Simulation summary

r²SCAN+rVV10 run on C2H14B2N2 (P21/c, no. 14) finished: mean Bader charge (C) = 0.29 e, mean Bader charge (H) = -0.12 e, mean Bader charge (B) = 1.99 e, mean Bader charge (N) = -1.43 e
r2SCAN run on BaTa5O8 (P4/m, no. 83) finished: mean Bader charge (Ba) = 1.63 e, mean Bader charge (Ta) = 1.80 e, mean Bader charge (O) = -1.33 e
r²SCAN+rVV10 run on MnMo2Se4S2 (Cc, no. 9) finished: mean Bader charge (Mn) = 1.22 e, mean Bader charge (Mo) = 1.06 e, mean Bader charge (Se) = -0.52 e, mean Bader charge (S) = -0.62 e
r2SCAN run on ScHf3Zr3 (P63/m, no. 176) finished: mean Bader charge (Sc) = 1.18 e, mean Bader charge (Hf) = -0.42 e, mean Bader charge (Zr) = 0.03 e
r2SCAN run on Sc5Ga2Te2 (Cmce, no. 64) finished: mean Bader charge (Sc) = 1.42 e, mean Bader charge (Ga) = -2.00 e, mean Bader charge (Te) = -1.56 e
r²SCAN+rVV10 run on AsTe (I4/mmm, no. 139) finished: mean Bader charge (As) = -0.01 e, mean Bader charge (Te) = 0.01 e
r²SCAN+U run on LaCrSnO6 (P-31c, no. 163) finished: mean Bader charge (La) = 2.30 e, mean Bader charge (Cr) = 2.23 e, mean Bader charge (Sn) = 2.57 e, mean Bader charge (O) = -1.18 e
r2SCAN run on MoMnIrSi (F-43m, no. 216) finished: mean Bader charge (Mo) = 0.31 e, mean Bader charge (Mn) = 0.68 e, mean Bader charge (Ir) = -1.35 e, mean Bader charge (Si) = 0.36 e
r2SCAN run on RbSmP4O12 (C2/c, no. 15) finished: mean Bader charge (Rb) = 0.91 e, mean Bader charge (Sm) = 2.40 e, mean Bader charge (P) = 3.88 e, mean Bader charge (O) = -1.57 e
r2SCAN run on ordered Ta0.5Nb0.5Fe (Fm-3m, no. 225) finished: mean Bader charge (Ta) = 0.75 e, mean Bader charge (Nb) = 0.85 e, mean Bader charge (Fe) = -0.80 e
r²SCAN+rVV10 run on K3In3SnS8 (R-3m, no. 166) finished: mean Bader charge (K) = 0.81 e, mean Bader charge (In) = 1.46 e, mean Bader charge (Sn) = 1.69 e, mean Bader charge (S) = -1.06 e
r²SCAN+U run on KZn2NpCl8 (R-3) finished: mean Bader charge (K) = 0.92 e, mean Bader charge (Zn) = 1.18 e, mean Bader charge (Np) = 2.15 e, mean Bader charge (Cl) = -0.68 e
r2SCAN run on BaLaPt8B2 (P6/mmm, no. 191) finished: mean Bader charge (Ba) = 1.28 e, mean Bader charge (La) = 1.78 e, mean Bader charge (Pt) = -0.45 e, mean Bader charge (B) = 0.29 e
r²SCAN+rVV10 run on C5H9N9 (P21/m, no. 11) finished: mean Bader charge (C) = 0.79 e, mean Bader charge (H) = 0.09 e, mean Bader charge (N) = -0.53 e
r2SCAN run on Y4Rh3Cu (P4/mmm, no. 123) finished: mean Bader charge (Y) = 1.59 e, mean Bader charge (Rh) = -1.74 e, mean Bader charge (Cu) = -1.14 e
r2SCAN run on NbMn2Pt3 (P4/mmm) finished: mean Bader charge (Nb) = 1.19 e, mean Bader charge (Mn) = 0.93 e, mean Bader charge (Pt) = -1.01 e
r²SCAN+U run on V2O2F3 (P-1) finished: mean Bader charge (V) = 2.19 e, mean Bader charge (O) = -1.12 e, mean Bader charge (F) = -0.72 e
r²SCAN+rVV10 run on Sn2GeS4 (P21/m) finished: mean Bader charge (Sn) = 1.10 e, mean Bader charge (Ge) = 1.40 e, mean Bader charge (S) = -0.90 e
r2SCAN run on Na5Tm4Si4O16F (I-4) finished: mean Bader charge (Na) = 0.89 e, mean Bader charge (Tm) = 2.26 e, mean Bader charge (Si) = 3.30 e, mean Bader charge (O) = -1.61 e, mean Bader charge (F) = -0.85 e
r2SCAN run on Cu5Zn4 (I4/mmm, no. 139) finished: mean Bader charge (Cu) = -0.10 e, mean Bader charge (Zn) = 0.13 e
r²SCAN+rVV10 run on AgNTe2 (Cmmm, no. 65) finished: mean Bader charge (Ag) = 0.15 e, mean Bader charge (N) = -0.03 e, mean Bader charge (Te) = -0.06 e
r²SCAN+U run on KCuHfF7 (Cmcm, no. 63) finished: mean Bader charge (K) = 0.92 e, mean Bader charge (Cu) = 1.47 e, mean Bader charge (Hf) = 2.92 e, mean Bader charge (F) = -0.76 e
r2SCAN run on EuGaSn (P63/mmc, no. 194) finished: mean Bader charge (Eu) = 1.26 e, mean Bader charge (Ga) = -0.43 e, mean Bader charge (Sn) = -0.83 e
r²SCAN+rVV10 run on ScTeSe4 (C2/m, no. 12) finished: mean Bader charge (Sc) = 1.77 e, mean Bader charge (Te) = 0.91 e, mean Bader charge (Se) = -0.67 e
r2SCAN run on Mn5PdPt6 (Immm, no. 71) finished: mean Bader charge (Mn) = 0.98 e, mean Bader charge (Pd) = -0.18 e, mean Bader charge (Pt) = -0.79 e
r²SCAN+rVV10 run on orthorhombic SiAs2 (Pbam, no. 55) finished: mean Bader charge (Si) = 1.06 e, mean Bader charge (As) = -0.53 e
r2SCAN run on Rh6IrPd (C2/m, no. 12) finished: mean Bader charge (Rh) = 0.04 e, mean Bader charge (Ir) = -0.13 e, mean Bader charge (Pd) = -0.10 e
r2SCAN run on ZnCr5Se8 (F-43m, no. 216) finished: mean Bader charge (Zn) = 0.84 e, mean Bader charge (Cr) = 1.23 e, mean Bader charge (Se) = -0.87 e
r²SCAN+rVV10 run on NbS2 (P-6m2, no. 187) finished: mean Bader charge (Nb) = 1.74 e, mean Bader charge (S) = -0.87 e
r2SCAN run on Ni6GeTe2 (I4mm, no. 107) finished: mean Bader charge (Ni) = 0.00 e, mean Bader charge (Ge) = 0.18 e, mean Bader charge (Te) = -0.07 e
r2SCAN run on Mn5Pd6Ge (C2/m, no. 12) finished: mean Bader charge (Mn) = 0.81 e, mean Bader charge (Pd) = -0.69 e, mean Bader charge (Ge) = 0.13 e
r2SCAN run on Sc6NiSi2 (P-62m, no. 189) finished: mean Bader charge (Sc) = 1.32 e, mean Bader charge (Ni) = -3.03 e, mean Bader charge (Si) = -2.43 e